We ran DFT-LDA on MgCu5 (space group P-62m, no. 189) and found that its cell volume V (6 atoms) is 71.55 Å³. When In2GaAlO6 (space group P-6m2) is calculated with DFT (r2SCAN), the unit cell volume is 112.4 Å³ and the number of formula units Z is 1. We ran r2SCAN+rVV10 on WRh3As5 (space group P21, no. 4) and found that its unit cell volume is 1177 Å³ and its number of formula units Z is 8. When LaTi2SbO6 (space group Cm) is calculated with DFT (PBEsol), the unit-cell volume (Z = 2) is 246.3 Å³.